Calculated properties

* Tl2Au2UTe4 (#12): r²SCAN+rVV10 ΔE to next VB (same spin) 0.04 eV
* Na2YMnO4 (#15): r²SCAN+U ΔE to next VB (same spin) 0.00 eV
* vanadium(III) orthophosphate (VPO4) (#62): r²SCAN+U ΔE to next VB (same spin) 0.00 eV
* Al2CrF9 (P-3m1): r²SCAN+U ΔE to next VB (same spin) 0.01 eV
* Ba2LaCu2NbO8 (I4/mcm): r²SCAN ΔE to next VB (same spin) 0.00 eV
* Ca3CuNi2(PO4)4 (#15): r²SCAN+U ΔE to next VB (same spin) 0.00 eV
* Tl2CuHgCl6 (C2/m): r²SCAN+rVV10 ΔE to next VB (same spin) 0.28 eV
* BaMnS3 (#62): r²SCAN ΔE to next VB (same spin) 0.03 eV
* Mg11Mn2O13 (#71): r²SCAN+U ΔE to next VB (same spin) 0.00 eV
* LiIrF5 (#15): r²SCAN ΔE to next VB (same spin) 0.00 eV
* K3PaBr6 (#14): r²SCAN+rVV10 ΔE to next VB (same spin) 0.00 eV
* LiUBr6 (#15): r²SCAN+rVV10 ΔE to next VB (same spin) 0.45 eV
* Li2Mn3TeO8 (#15): r²SCAN+U ΔE to next VB (same spin) 0.39 eV
* Pd2RuF8 (C2/m): r²SCAN ΔE to next VB (same spin) 0.63 eV
* Na2InVBr6 (#1): r²SCAN+U+rVV10 ΔE to next VB (same spin) 0.04 eV
* Ba3Ce2O6 (#12): r²SCAN+U ΔE to next VB (same spin) 0.02 eV
* Ca2CoSbO6 (#14): r²SCAN+U ΔE to next VB (same spin) 0.01 eV
* CsLi2PuBr6 (#146): r²SCAN+rVV10 ΔE to next VB (same spin) 0.09 eV, ΔE to VB top of opposite spin 1.37 eV
* TlCu2PdCl8 (#2): r²SCAN+rVV10 ΔE to next VB (same spin) 0.15 eV
* RbMgNiCl6 (#5): r²SCAN+U+rVV10 ΔE to next VB (same spin) 0.15 eV
* MnRh2Se4 (#227): r²SCAN ΔE to next VB (same spin) 0.00 eV
* barium manganese niobate (Ba3MnNb2O9) (#164): r²SCAN+U ΔE to next VB (same spin) 0.02 eV
* Ba2CmF8 (C2/m): r²SCAN ΔE to next VB (same spin) 0.18 eV, ΔE to VB top of opposite spin 0.44 eV
* CaNiPd3O8 (R-3m): r²SCAN+U ΔE to next VB (same spin) 0.01 eV
* (NH4)2Fe(C2O4)Cl3·2H2O (#11): r²SCAN+U+rVV10 ΔE to next VB (same spin) 0.07 eV